DFT results

hybrid DFT (HSE06) run on KTaO3 (space group C2/c) finished: shortest interatomic contact = 1.790 angstrom